First-principles data

Formula	Space group	Case	Method	Result
Zr₄Ti₂AgIn	Pm, #6	-	PBEsol	DOS within ~0.4 eV of EF 1.055 states/eV per atom; GH 55.09 GPa; Young's modulus (Voigt–Reuss–Hill average) 142.1 GPa; maximum phonon frequency at Γ (simulation cell) 270.7 cm-1; mixing energy relative to Zr₆AgIn and Ti₆AgIn in the Pm3̄ structure 26.95 meV per atom; Poisson's ratio (Voigt–Reuss–Hill average) 0.290
PdTeI	P4₂/mmc, #131	Cu_{Pd}, 1-in-8 replacement	optB86b-vdW	DOS within ~0.4 eV of EF 0.491 states/eV per atom
MgPd14In	P4/mmm	neutral In-on-Pd antisite (site 4 of 5), 32-atom cell	PBEsol	DOS within ~0.4 eV of EF 1.098 states/eV per atom
Si₃GeSn₂	P3m1, #156	-	r2SCAN	DOS within ~0.4 eV of EF 0.149 states/eV per atom